Computed values

* Au5InF8 (I-4), on the lattice of Ag5InF8: PBEsol lowest optical phonon at the zone centre (negative if imaginary) 22.93 cm⁻¹
* CaWO$_{4}$ (calcium wolframate) (I4$_{1}$/amd, no. 141): r2SCAN nearest neighbours (W–O) 1.78 Å, nearest neighbours (Ca–O) 2.35 Å